Computed values

Cs2AuAs (Cmcm), neutral Au vacancy, 32-atom cell by HSE06 => calculated largest spacing between adjacent energy levels near the Fermi level 1.030 eV, calculated energy of the lowest unoccupied state relative to the highest occupied state 0.088 eV, largest on-site spin moment 0.220 μB
CdAlSbSe (R3m) by HSE06 => calculated largest spacing between adjacent energy levels near the Fermi level 1.230 eV, calculated energy of the lowest unoccupied state relative to the highest occupied state 1.230 eV
GaAl$_{5}$P$_{6}$ (R3) by PBEsol+SOC => calculated largest spacing between adjacent energy levels near the Fermi level 1.699 eV, calculated energy of the lowest unoccupied state relative to the highest occupied state 1.699 eV
AuAlClBr$_{3}$, Se$_\text{Br}$ defect (site 2 of 3) in a sheet, 1 in every 18 substituted by HSE06 => calculated largest spacing between adjacent energy levels near the Fermi level 2.554 eV, calculated energy of the lowest unoccupied state relative to the highest occupied state 1.828 eV, net magnetic moment of the simulation cell (spin only) 1 μB, largest on-site spin moment 0.433 μB